Simulation summary

Q: What does r2SCAN give for a Cu_i× center in monoclinic Sn2GeSi5 [Pm, #6] (supercell size: 32 atoms, reference: pure elements) (remark: doubtful: it includes the strain energy of another functional's geometry)?
A: The E_form is 1.5 eV.

Q: What does PET-OMAD-S (machine-learned potential) give for a V_Mo× center in hexagonal MoCrCN [P-6m2, #187] (supercell size: 32 atoms, reference: pure elements)?
A: The E_form is 3.1 eV.

Task: estimate the r2SCAN+D3(BJ)-ATM result for a V_Hf× center (site 1 of 2) in monoclinic TiZrHf2O8 [Pm, #6] (supercell size: 24 atoms, reference: pure elements) (remark: doubtful: it includes the strain energy of another functional's geometry).
Answer: E_form 17.4 eV

Q: What does PET-OMat-S (machine-learned potential) give for a V_Co× center in cobalt triphosphide skutterudite (32-atom simulation cell, Co-rich chemical potentials)?
A: The E_form is 4.9 eV.

Q: What does SevenNet-0 (machine-learned potential) give for a Mn_Co× center in cubic CoMnTi2 [Fm-3m, #225] (supercell size: 32 atoms, reference: pure elements)?
A: The E_form is 0.2 eV.

Q: What does TPSS give for a neutral Ta vacancy in Ta4GeC3 [P-43m] (64-atom cell, from the pure elements) (remark: doubtful: it includes the strain energy of another functional's geometry)?
A: The E_form is 3.5 eV.

Task: estimate the revPBE result for a C_N× center in rhombohedral Ti2CN [R-3m, #166] (supercell size: 28 atoms, reference: pure elements) (remark: doubtful: it includes the strain energy of another functional's geometry).
Answer: E_form 1.9 eV

Q: What does PBEsol give for a neutral Se vacancy (site 2 of 3) in Zn2SSe [P3m1] (36-atom cell, from the pure elements)?
A: The E_form is 3.3 eV.